First-principles data

[PET-MAD-S 1.6 (machine-learned potential)] SnGeSe2 (C2/m), +1% uniaxial strain along [0001]: E(ε) − E(0) = 0.449 meV atom⁻¹, uniaxial stress (tension positive) = 0.568 GPa